Computed values

According to HSE06, Cs2GaTiCl6 (space group Immm) has a computed bandgap of 2.8 eV.
According to MACE-MPA-0 (machine-learned potential), ordered MgS0.8Se0.2 (space group No. 160) has a lowest zone-center optical phonon frequency (negative if imaginary) of 42.10 cm^-1.
According to r2SCAN with HSE06 band edges, a missing Zr atom in Zr3O3N2 (space group No. 63) (site 4c at 0 0.19 0.25, in the growth that favours it most) has a formation energy E_f of the defect with charge +2 for a Fermi level at the top of the valence band of 3.06 eV, a formation energy E_f of the defect with charge +1 for a Fermi level at the top of the valence band of 4.72 eV, a formation energy E_f of the defect with charge 0 for a Fermi level at the top of the valence band of 6.64 eV, a formation energy E_f of the defect with charge -1 for a Fermi level at the top of the valence band of 9.20 eV, a formation energy E_f of the defect with charge -3 for a Fermi level at the top of the valence band of 14.10 eV and a formation energy E_f of the defect with charge -4 for a Fermi level at the top of the valence band of 15.69 eV.
At the r2SCAN with HSE06 band edges level, F incorporated on the S sublattice in chalcopyrite copper gallium disulfide (in the growth that favours it most) shows a formation energy E_f of the defect with charge +1 for a Fermi level at the top of the valence band of 0.51 eV, a formation energy E_f of the defect with charge 0 for a Fermi level at the top of the valence band of 2.16 eV, a formation energy E_f of the defect with charge -1 for a Fermi level at the top of the valence band of 3.20 eV, a formation energy E_f of the defect with charge -2 for a Fermi level at the top of the valence band of 5.93 eV and a formation energy E_f of the defect with charge -3 for a Fermi level at the top of the valence band of 8.34 eV.
At the r2SCAN+D3(BJ) level, MgIn2Se2S2 (space group No. 1) shows a conduction-band effective mass of 0.23 m0.
At the r²SCAN level, GdGa2 (space group No. 191) shows a bare intraband plasma frequency ħω_p of 4.08 eV, a lowest volume plasmon energy Ep of 14.04 eV, a −ε1/ε2 at 633 nm of 0.00, a solar absorptance αs (opaque) of 50 %, a luminous transmittance T_lum for a 10 nm thin film of 33 % and an average imaginary part of the interband relative permittivity (800–2500 nm) of 16.
According to r²SCAN, Mg2ZnCdTe4 (space group No. 6) (-2.4% biaxial strain in the (001) plane) has a lowest zone-center optical phonon frequency (negative if imaginary) of 30.10 cm^-1, an average high-frequency dielectric constant of 6.114 and a n_avg (long-wavelength limit, mean over directions) of 2.473.
According to r²SCAN, Ba6NiPd2Au (space group No. 146) has a bulk resistivity times mean free path along the axis where the product is largest of 44.2 ×10⁻¹⁶ Ω m².
According to AM05, Cs3ClI2 (space group P-3m1) has a heat of formation of -1.7 eV/atom.
At the PET-MAD-S 1.6 (machine-learned potential) level, BaGaAlS4 (space group P4/nbm) shows a lowest zone-center optical phonon frequency (negative if imaginary) of 45.87 cm^-1, an average κL at 300 K of 3.526 W/(m·K), a κL perpendicular to c at 300 K of 2.008 W/(m·K), a lattice thermal conductivity in the c direction at 300 K of 6.561 W/(m·K) and an orientation-averaged phonon thermal conductivity at 300 K for isotopically pure material of 3.561 W/(m·K).
According to r²SCAN, AlZrMoS5 (space group No. 160) (remark: the magnetic order is undecided) has a maximum on-site magnetic moment of 0.17 μ_B, a magnetisation μ0M of 0.01 T, a magnitude of the spin polarization at the Fermi level of 39 % and a ferromagnetic stabilization energy relative to the lowest competing magnetic order of 1 meV per magnetic atom.
At the GGA-PBEsol level, GaAl3P2Bi2 (space group No. 160) (+1.5% biaxial strain in the (0001) plane) shows a lowest zone-center optical phonon frequency (negative if imaginary) of 27.07 cm^-1.
According to LDA, TiRh4Zn2Ge (space group No. 123) (+2% biaxial strain in the (001) plane) has a computed bandgap of 0.0 eV.
At the r2SCAN+rVV10 level, a random substitutional alloy of Pt0.619W0.381Se2 (space group No. 164) shows an average volume per atom of 22 Å3/atom.
At the HSE06 level, Mg2HgZnS4 (102) (space group No. 121) (Mg2HgZnS4 termination above Mg2HgZnS4, from the bulk band edges) shows a surface ionisation energy of 6.9 eV.
At the r²SCAN level, Te incorporated on the Sb sublattice paired with interstitial H in gallium(III) antimonide (GaSb) (remark: the host may rearrange around Te_Sb–H_i(0); the host may rearrange around H_i(-1)) shows a pair binding energy for (Te_Sb-H_i)[0] formed from Te_Sb[+1] + H_i[-1] (positive if bound) of 0.72 eV.
According to r2SCAN+U+rVV10, V(BF4)2 (space group C2/m) has a bulk-to-shear modulus ratio of 1.90, a speed of sound (longitudinal) of 3.52 km s⁻¹, a transverse wave speed cT of 1.96 km s⁻¹, an average speed of sound of 2.18 km s⁻¹, a Debye temperature θD of 288 K and a lower limit of lattice thermal conductivity of 0.81 W/(m·K).
According to r²SCAN, SrRuSn4 (space group No. 140) has a spectral position of the reflectivity minimum of 560 nm and a reflectance R(λ_dip) of 36 %.
According to r²SCAN, Sc4WRu5 (110) (space group No. 83) has a workfunction of 3.5 eV.
At the r²SCAN level, Ta4VMn5 (space group P4/mmm) shows a ρ of 12.4 g/cm³.
At the HSE06 level, the (11-1) surface plane of AgHfO(PO4) (space group No. 15) (O termination above Hf, from the bulk band edges) shows a surface EA of 3.0 eV.
At the r2SCAN with spin–orbit coupling level, Tl6BrCl5 (space group No. 12) shows a r²SCAN energy gap with spin-orbit interaction of 2.30 eV.
According to r²SCAN, CsKNi(CN)4 (space group C2/c) has an E above hull of 63 meV/atom, an atomization energy per atom of 5.28 eV/atom and a ρ of 2.60 g/cm³.
According to PET-MAD-S 1.6 (machine-learned potential), GaAl3N3P (space group No. 8) (-1.5% biaxial strain in the (010) plane) has an E(ε) − E(0) of 5.562 meV/atom and an average in-plane stress (σxx + σyy)/2 (tensile > 0) of -4.654 GPa.